{"compound": "Ca6Rh2Au", "space_group": "#71", "method": "r2SCAN meta-GGA", "E_hull [meV/atom]": 45, "atomisation energy per atom [eV/atom]": 3.40, "electronic density of states at the Fermi level N(EF) [per eV per atom]": 0.49, "bare linear specific-heat coefficient γb [mJ/(mol K²)]": 10.44, "D_calc [g cm⁻³]": 4.37, "formation energy E_f calculated with spin–orbit coupling (SOC) [eV/atom]": -0.418}
{"compound": "Nb2MoS2Se4", "space_group": "#156", "system": "+2.4% [11-20] uniaxial strain", "method": "PBEsol+DMFT", "coefficient of the T-linear term in the electronic heat capacity [mJ/(mol K²)]": 15.912}